Simulation summary

## Ni$_5$Sc (Cmmm, #65)
HSE06 results
remark: doubtful
lowest Γ-point phonon frequency excluding acoustic modes (imaginary reported as negative): -530.1 cm-1

## NbSn$_3$N (Pm-3m, #221)
PET-OMat-S (machine-learned potential) results
lowest Γ-point phonon frequency excluding acoustic modes (imaginary reported as negative): -68.77 cm-1

## ordered Ga$_{0.625}$Al$_{0.375}$Sb (P3m1, #156)
PET-OMat-S (machine-learned potential) results
lowest Γ-point phonon frequency excluding acoustic modes (imaginary reported as negative): 22.75 cm-1
average lattice thermal conductivity at room temperature: 17.52 W/m·K
phonon thermal conductivity κ$_{ph}$ in the plane normal to c at room temperature: 19.41 W/m·K
κ$_L$ along the c axis at room temperature: 13.73 W/m·K
lattice thermal conductivity (κ$_{xx}$ + κ$_{yy}$ + κ$_{zz}$)/3 at room temperature with one isotope per element: 17.76 W/m·K

## GaNiV (P6$_3$/mmc, #194)
PBEsol results
lowest Γ-point phonon frequency excluding acoustic modes (imaginary reported as negative): 80.13 cm-1

## InHfMg$_2$ (P4/mmm, #123)
SOGGA11 results
lowest Γ-point phonon frequency excluding acoustic modes (imaginary reported as negative): 107.0 cm-1

## Ca2Ag (I4/mcm)
PET-OMat-S (machine-learned potential) results
lowest Γ-point phonon frequency excluding acoustic modes (imaginary reported as negative): 14.24 cm-1

## CuInGeS4 (I-4), on the lattice of CuInSiS4
PBEsol results
lowest Γ-point phonon frequency excluding acoustic modes (imaginary reported as negative): 84.58 cm-1

## scandium oxysulfide (Sc$_2$O$_2$S) (P-3m1, #164)
r2SCAN results
lowest Γ-point phonon frequency excluding acoustic modes (imaginary reported as negative): 197.2 cm-1
average lattice thermal conductivity at room temperature: 15.61 W/m·K
phonon thermal conductivity κ$_{ph}$ in the plane normal to c at room temperature: 17.38 W/m·K
κ$_L$ along the c axis at room temperature: 12.06 W/m·K
lattice thermal conductivity (κ$_{xx}$ + κ$_{yy}$ + κ$_{zz}$)/3 at room temperature with one isotope per element: 15.75 W/m·K

## ordered BeHg$_2$Te$_{0.5}$Se$_{2.5}$ (Cm, #8)
PBEsol results
lowest Γ-point phonon frequency excluding acoustic modes (imaginary reported as negative): 25.75 cm-1

## MgK$_2$Te$_2$ (Ibam, #72)
r2SCAN results
lowest Γ-point phonon frequency excluding acoustic modes (imaginary reported as negative): 44.88 cm-1
mean high-frequency relative permittivity: 3.922
direction-averaged n(0): 1.980

## Zr$_2$P$_2$O (C2/m, #12), -3% biaxial strain in the (100) plane
PBEsol results
lowest Γ-point phonon frequency excluding acoustic modes (imaginary reported as negative): 110.7 cm-1

## V5Ir (Cmmm)
SevenNet-l3i5 (machine-learned potential) results
lowest Γ-point phonon frequency excluding acoustic modes (imaginary reported as negative): 81.82 cm-1

## SnMoGe2 (Pmc21), on the lattice of SnPbGe2
r2SCAN results
lowest Γ-point phonon frequency excluding acoustic modes (imaginary reported as negative): 42.24 cm-1

## AlCuRh$_2$ (P4mm, #99)
PBEsol results
lowest Γ-point phonon frequency excluding acoustic modes (imaginary reported as negative): 142.7 cm-1

## ordered K$_{0.5}$Rb$_{0.5}$Au (P4/mmm, #123)
r2SCAN results
lowest Γ-point phonon frequency excluding acoustic modes (imaginary reported as negative): 37.10 cm-1

## GaIrGe (F-43m, #216)
vdW-DF3-opt2 results
lowest Γ-point phonon frequency excluding acoustic modes (imaginary reported as negative): 154.9 cm-1

## SrCd$_4$O$_5$ (I4/m, #87)
PBEsol results
lowest Γ-point phonon frequency excluding acoustic modes (imaginary reported as negative): 106.4 cm-1

## ordered Cs$_3$TeSe$_{0.5}$S$_{0.5}$ (P3, #143), on the lattice of Fr6Te2SeS
PBEsol results
lowest Γ-point phonon frequency excluding acoustic modes (imaginary reported as negative): 38.18 cm-1

## LaCu2Al3 (P6/mmm)
HSE12s results
lowest Γ-point phonon frequency excluding acoustic modes (imaginary reported as negative): 114.1 cm-1

## Y$_2$Ba$_2$O$_5$ (C2/m, #12)
PBEsol results
lowest Γ-point phonon frequency excluding acoustic modes (imaginary reported as negative): 86.57 cm-1

## Ti3Nb3Al2C4 (P-3m1)
PET-MAD-S 1.6 (machine-learned potential) results
lowest Γ-point phonon frequency excluding acoustic modes (imaginary reported as negative): 74.16 cm-1

## MnBa$_2$TeO$_6$ (Fm-3m, #225), +1.5% biaxial strain in the (001) plane, other dimensions held
PBE0 results
remark: not the ground state
lowest Γ-point phonon frequency excluding acoustic modes (imaginary reported as negative): 88.77 cm-1

## La2RhC (Immm)
MACE-MPA-0 (machine-learned potential) results
lowest Γ-point phonon frequency excluding acoustic modes (imaginary reported as negative): 44.58 cm-1

## AgTeF$_6$ (Fm-3m, #225)
PBEsol results
lowest Γ-point phonon frequency excluding acoustic modes (imaginary reported as negative): 35.79 cm-1